Computed values

WZrN [Cm]; PET-MAD-S 1.6 (machine-learned potential); cell volume (Z = 6) 247.2 Å³; volume per atom 13.73 Å³
Mg<sub>5</sub>Pr<sub>4</sub>Ge<sub>6</sub> [Cmc2<sub>1</sub>]; r2SCAN; cell volume (Z = 4) 1434 Å³
In<sub>5</sub>P<sub>4</sub>Sb [R3m]; GFN1-xTB (tight binding); volume of the unit cell (hexagonal axes) 836.7 Å³; number of atoms in the cell 30
CoCd5O6 [P3m1]; PBE; volume of the unit cell (Z = 1) 194.9 Å³
delta-Ni<sub>3</sub>Sb; PET-OMat-S (machine-learned potential); unit-cell volume (Z = 2) 102.9 Å³
Mn2Fe4Ni [R-3m]; MEAM (force field); volume of the conventional unit cell (hexagonal axes, 21 atoms) 248.6 Å³
Zr<sub>2</sub>Pt<sub>2</sub>GeSn [R3m]; PET-OMAD-S (machine-learned potential); unit cell volume (hexagonal axes) 363.6 Å³; number of formula units Z 3
PbRuSr<sub>2</sub>O<sub>6</sub> [P4/mmm]; PBEsol; unit-cell volume (Z = 1) 138.0 Å³
Ti2SiN [P63/mmc]; PBEsol; volume of the unit cell 96.12 Å³; number of formula units Z 2
MoKO<sub>2</sub> [R-3m]; r2SCAN+U; volume of the unit cell (hexagonal axes) 165.4 Å³; number of atoms in the cell 12
MoTaN [P4/nmm]; optB86b-vdW; unit cell volume 73.98 Å³; number of atoms in the cell 6; volume per atom 12.33 Å³
CoRuGeSi [P2<sub>1</sub>]; SevenNet-l3i5 (machine-learned potential); unit cell volume (Z = 2) 103.8 Å³; volume per atom 12.97 Å³
CuMo<sub>3</sub>Ti<sub>4</sub> [Pmmm]; r2SCAN; unit cell volume 122.8 Å³; number of atoms in the cell 8
HfIBr<sub>2</sub> [Amm2]; HSEsol; unit-cell volume (16 atoms) 580.8 Å³; volume per atom 36.30 Å³
Sc3AlSi2 [Immm]; r2SCAN; volume of the conventional unit cell 225.1 Å³; number of atoms in the cell 12
RbGaBr6 [P1]; r2SCAN; cell volume 313.1 Å³; number of formula units Z 1; volume per atom 39.13 Å³